Ru$_{3}$CoNi$_{2}$ in Pmmm, using the Fe$_{3}$CoNi$_{2}$ cell parameters | DFT-PBEsol | density of states within about 0.2 eV of the Fermi energy: 1.251 states/eV per atom | spin polarization P close to the Fermi level: -5.13 % | maximum site-projected spin moment: 0.675 Bohr magnetons
Fe$_{3}$Al in P4/mmm | DFT-r2SCAN | average Bader volume of Fe: 13.6 Å3 | average Bader volume of Al: 8.0 Å3
Mn$_{4}$InC$_{2}$As in P$\bar{6}$m2 | DFT-r2SCAN | average Bader volume of Mn: 9.7 Å3 | average Bader volume of In: 20.5 Å3 | average Bader volume of C: 10.2 Å3 | average Bader volume of As: 17.2 Å3
cubic perovskite SrFeO$_{3}$ | DFT-r2SCAN | density of states within about 0.4 eV of the Fermi energy: 0.164 states/eV per atom | spin polarization P close to the Fermi level: 11.82 % | maximum site-projected spin moment: 3.301 Bohr magnetons; vs experiment: ordered moment 2.7 μB (perovskite, for Fe, 77 K, helical spin structure)
Zr$_{6}$C$_{2}$ON$_{3}$ in C2/m | DFT-r2SCAN | electric field gradient V$_{zz}$ at C: -0.21 ×10²¹ V/m² | electric field gradient asymmetry η at the carbon nucleus: 0.70 | electric field gradient V$_{zz}$ at O: 0.73 ×10²¹ V/m² | electric field gradient asymmetry η at the oxygen nucleus: 0.25 | absolute value of the nuclear quadrupole coupling constant of oxygen: 0.455 MHz | highest O NQR frequency: 0.135 MHz
BaPuBr$_{6}$ in R$\bar{3}$ | r²SCAN+U | ΔE$_{hull}$: 35 meV/atom | mass density: 4.62 g/cm3
Sr3TaN3 in Cmcm | MACE-MPA-0 (machine-learned potential) | minimum optical phonon frequency ω$_{min}$ at the Γ point (imaginary modes negative): 45.41 cm⁻¹
SnZrS$_{3}$Te in P3m1 | r²SCAN+rVV10 | formation energy per atom: -1.05 eV/atom